{"formula": "ordered FeSe0.5S0.5", "sg": "P4mm", "xc": "r²SCAN+rVV10", "exfoliation energy [meV Å⁻²]": 20.4, "exfoliation energy per atom [meV atom⁻¹]": 76, "work function difference ΔΦ between the two faces of the monolayer [eV]": 0.23, "layer thickness z_max − z_min from atomic coordinates [angstrom]": 2.71, "bulk layer spacing d [angstrom]": 5.26}
{"formula": "cadmium(II) bromide", "sg": "R-3m", "xc": "r²SCAN+rVV10", "exfoliation energy [meV Å⁻²]": 12.4, "exfoliation energy per atom [meV atom⁻¹]": 57, "single-layer ionisation potential [eV]": 7.59, "electron affinity of an isolated layer [eV]": 3.61, "layer thickness z_max − z_min from atomic coordinates [angstrom]": 3.14}
{"formula": "ScGe3Te6", "sg": "P21/m", "xc": "r²SCAN+rVV10", "exfoliation energy [meV Å⁻²]": 24.77}
{"formula": "AgHg2O5N", "sg": "Pnma", "xc": "r²SCAN+D4", "exfoliation energy [meV Å⁻²]": 33.2}